{"formula": "Y6Pt2Sn", "sg": "Immm", "xc": "DFT-r2SCAN", "Bader volume averaged over Y sites [Å³]": 21.4, "Bader volume averaged over Pt sites [Å³]": 34.6, "Bader volume averaged over Sn sites [Å³]": 45.8}
{"formula": "RhAg8", "sg": "I4/mmm", "xc": "DFT-r2SCAN", "interband ε_2 at 0.5 eV": 50, "interband ε_2 at 0.75 eV": 33, "interband ε_2 at 1 eV": 39, "interband ε_2 at 1.25 eV": 29, "interband ε_2 at 1.5 eV": 27, "interband ε_2 at 2 eV": 16}
{"formula": "NbCrPd6", "sg": "P4/mmm", "xc": "DFT-r2SCAN", "volume per atom [A^3/atom]": 15}
{"formula": "BaNi2P4", "sg": "Immm", "xc": "DFT-r2SCAN", "remark": "without LO-TO splitting", "highest phonon wavenumber at q = 0 (without LO–TO splitting) [cm^-1]": 457}
{"formula": "ScAlCO", "sg": "R-3m", "case": "at 600 K", "xc": "DFT-r2SCAN", "grain-interior phonon thermal conductivity parallel to a at 100 nm grain size [W/(m K)]": 6.4, "b-axis lattice thermal conductivity of a single 100 nm grain [W/(m K)]": 6.4, "intragranular κ_lat along the c axis (grain size 100 nm) [W/(m K)]": 4.1}
{"formula": "Sr2Rh2As2N", "sg": "C2/m", "xc": "DFT-r2SCAN", "magnitude of the N quadrupole coupling constant [MHz]": 1.30, "maximum nitrogen nuclear quadrupole resonance (NQR) frequency [MHz]": 1.24}
{"formula": "ZrNb3FeN5", "sg": "Imm2", "xc": "PET-OMat-S (machine-learned potential)", "ΔE_f [eV per atom]": -0.9}
{"formula": "RhAl8", "sg": "I4/mmm", "xc": "DFT-r2SCAN", "worst-axis ρ_0λ [×10⁻¹⁶ Ω m²]": 9.47}
{"formula": "Ni2B", "sg": "Fm-3m", "xc": "DFT-r2SCAN", "partial DOS of Ni 3d states at E_F per eV and Ni atom": 0.46, "partial DOS of B 2p states at E_F per eV and B atom": 0.15}
{"formula": "KGaCl3", "sg": "P21/c", "xc": "r2SCAN+rVV10 shifted to the HSE06 gap", "refractive index in the long-wavelength limit": 1.70, "high-frequency relative permittivity": 2.89, "refractive index at 589 nm": 1.73, "birefringence Δn at long wavelengths": 0.006, "birefringence value (Δn) at λ = 589 nm": 0.005, "Abbe number V_d": 33}
{"formula": "hexagonal NbN (10-11)/trigonal CaMg2As2 (0001) interface", "xc": "r2SCAN+rVV10", "minimum atom–atom distance between film and substrate [Å]": 2.32, "interface dipole potential step ΔV [eV]": 1.41}
{"formula": "BiSb3Te6", "sg": "R3m", "case": "121Sb Mössbauer spectrum", "xc": "r2SCAN+rVV10", "average isomer shift relative to InSb [mm/s]": -6.19}
{"formula": "TiNiSi", "sg": "P-62m", "case": "substitutional Ga impurity at the Si site (Ga_Si) (next to 3 Ni and 6 Ti), 1 in 9", "xc": "DFT-HSE06", "mean density of states in a window of roughly ±0.4 eV centred on E_F [states/eV per atom]": 0.395}
{"formula": "YRuSi", "sg": "P4/nmm", "case": "on the lattice of YNiSi", "xc": "DFT-PBEsol", "intrinsic resistivity at 300 K [μΩ cm]": 32}
{"formula": "ErNi4Au", "sg": "F-43m", "xc": "DFT-r2SCAN", "remark": "metallic, and in good metals electrons carry most of the heat", "Pugh's ductility index (B/G)": 2.20, "longitudinal sound velocity [km s⁻¹]": 4.68, "transverse speed of sound [km s⁻¹]": 2.49, "average elastic wave velocity v_m [km s⁻¹]": 2.78, "Debye temperature (Θ_D) [K]": 347, "lower limit of lattice thermal conductivity [W/(m K)]": 0.94}
{"formula": "V3CrMn", "sg": "Cmcm", "xc": "DFT-r2SCAN", "magnitude of the Mn quadrupole coupling constant [MHz]": 2.05, "maximum manganese nuclear quadrupole resonance (NQR) frequency [MHz]": 0.595}